Calculated properties

## Ti5Sn3As (space group P63/mcm, hexagonal)
DFT-r2SCAN results
real permittivity ε′ at 633 nm: 1.7
dielectric loss factor ε″ at 633 nm wavelength: 17

## Y8GeAs3Te4 (space group R-3m, rhombohedral)
r2SCAN+rVV10 results
real permittivity ε′ at 633 nm: 6.6
dielectric loss factor ε″ at 633 nm wavelength: 6.6

## ScPt2Cu (space group Pmmm, orthorhombic)
DFT-r2SCAN results
real permittivity ε′ at 633 nm: -1.9
dielectric loss factor ε″ at 633 nm wavelength: 24

## SrZn2InGe (space group I4mm, tetragonal)
DFT-r2SCAN results
real permittivity ε′ at 633 nm: 4.7
dielectric loss factor ε″ at 633 nm wavelength: 21

## Sc6CBi2 (space group Fm-3m, cubic)
DFT-r2SCAN results
real permittivity ε′ at 633 nm: 4.2
dielectric loss factor ε″ at 633 nm wavelength: 10

## Ta2AlC (space group R3m)
DFT-r2SCAN results
real permittivity ε′ at 633 nm: 8.6
dielectric loss factor ε″ at 633 nm wavelength: 18

## Zr2Ni2Sn (space group P4/mbm)
DFT-r2SCAN results
real permittivity ε′ at 633 nm: 6.0
dielectric loss factor ε″ at 633 nm wavelength: 24

## ScNiAs (space group P63mc, hexagonal)
DFT-r2SCAN results
real permittivity ε′ at 633 nm: 17
dielectric loss factor ε″ at 633 nm wavelength: 22

## Mg2CuAg (space group P4/mmm, tetragonal)
DFT-r2SCAN results
real permittivity ε′ at 633 nm: -14
dielectric loss factor ε″ at 633 nm wavelength: 23

## YMnGe3 (space group P63/mmc)
DFT-r2SCAN results
real permittivity ε′ at 633 nm: 4.8
dielectric loss factor ε″ at 633 nm wavelength: 25

## Sr2RhAu3Sn4 (space group P-4m2, tetragonal)
DFT-r2SCAN results
real permittivity ε′ at 633 nm: -5.6
dielectric loss factor ε″ at 633 nm wavelength: 10

## Sc2W2C3 (space group C2/m, monoclinic)
DFT-r2SCAN results
real permittivity ε′ at 633 nm: 6.4
dielectric loss factor ε″ at 633 nm wavelength: 17

## ZrRh5Al4 (space group P4/mmm, tetragonal)
DFT-r2SCAN results
real permittivity ε′ at 633 nm: -2.3
dielectric loss factor ε″ at 633 nm wavelength: 18

## CaMgPtSn (space group Amm2, orthorhombic)
DFT-r2SCAN results
real permittivity ε′ at 633 nm: -1.1
dielectric loss factor ε″ at 633 nm wavelength: 16

## SrAg7Zn5 (space group Imm2, orthorhombic)
DFT-r2SCAN results
real permittivity ε′ at 633 nm: -20
dielectric loss factor ε″ at 633 nm wavelength: 12

## La2YMg3Ir2Pt (space group Amm2)
DFT-r2SCAN results
real permittivity ε′ at 633 nm: -1.2
dielectric loss factor ε″ at 633 nm wavelength: 18